First-principles data

Crystal & Space group & Method & Shear modulus μ [GPa] & Tensile modulus [GPa] & Poisson's ratio & ρ_calc [g/cm3] & Bulk modulus [GPa] & Universal anisotropy index (5G_V/GR + KV/KR − 6) \\
\hline
Zr4In & Imma & r²SCAN & 34.1 & 91.4 & 0.34 & 7.09 & 95.6 & 0.56 \\
rhombohedral La2Ni3Ru & R-3m & r²SCAN & 26.5 & 74.2 & 0.40 & 9.16 & 122 & 0.69 \\
Ti4TaPd3 & Pmmm & r²SCAN & 47.6 & 130 & 0.36 & 8.96 & 158 & 1.3 \\
tetragonal RbNdTa2O7 & P4/mmm & r²SCAN & 33.2 & 88.4 & 0.33 & 7.00 & 81.8 & 12 \\